Computed values

Task: estimate the LDA+U result for O6Sn2TiZr (P4mm).
Answer: unit-cell volume 130.8 Å³ and number of atoms in the cell 10

Q: What does PET-MAD-S 1.6 (machine-learned potential) give for AgBi6Pt (R-3) (remark: doubtful: it relaxed to a cell whose proportions differ from the given one's by over 8%)?
A: The unit-cell volume (hexagonal axes) is 706.7 Å³ and the number of atoms in the cell is 24.

Q: What does HSE12s give for Cl6Cs2IrLi (Fm-3m)?
A: The unit-cell volume (Z = 4) is 1043 Å³ and the volume per atom is 26.07 Å³.

Task: estimate the MS-PBEl result for Al2Ni (Immm).
Answer: unit-cell volume 85.87 Å³, number of atoms in the cell 6 and volume per atom 14.31 Å³

Task: estimate the vdW-DF2 result for CuF2O2Pb2 (I4/mmm).
Answer: unit-cell volume 223.8 Å³ and number of formula units Z 2

Q: What does MACE-MPA-0 (machine-learned potential) give for C3MoNbW (P3m1)?
A: The unit-cell volume (6 atoms) is 64.80 Å³.

Q: What does r2SCAN+rVV10 give for BeMnTe3Tl (Cmcm)?
A: The unit-cell volume (24 atoms) is 641.3 Å³.

Task: estimate the r2SCAN meta-GGA result for Al5BaY4 (P4/mmm).
Answer: unit-cell volume 254.0 Å³, number of formula units Z 1 and volume per atom 25.40 Å³

Q: What does r2SCAN meta-GGA give for Hf2Mn9Nb (R-3m)?
A: The unit-cell volume (hexagonal axes) is 547.6 Å³ and the number of formula units Z is 3.

Task: estimate the rev-vdW-DF2 result for Nb3Te4Se2 (C2/m).
Answer: unit-cell volume 449.5 Å³ and number of atoms in the cell 18

Q: What does DFT-LDA give for Ag2PbGeO4 (P-3m1)?
A: The unit-cell volume is 116.4 Å³, the number of atoms in the cell is 8 and the volume per atom is 14.55 Å³.

Task: estimate the r2SCAN+rVV10 result for B2LiSr (P4/mmm).
Answer: unit-cell volume (Z = 6) 498.5 Å³

Q: What does HSE06+D3 give for rock salt CaSe?
A: The unit-cell volume (Z = 4) is 198.5 Å³.

Task: estimate the DFT (PBEsol) result for AsIn3O6 (R3).
Answer: unit-cell volume (hexagonal axes) 381.9 Å³ and number of atoms in the cell 30

Q: What does r2SCAN+SOC give for TiZnZr4 (Cmmm)?
A: The unit-cell volume (Z = 2) is 246.9 Å³.

Task: estimate the B3LYP result for LiScO2 (R-3m).
Answer: unit-cell volume (hexagonal axes) 151.6 Å³ and number of atoms in the cell 12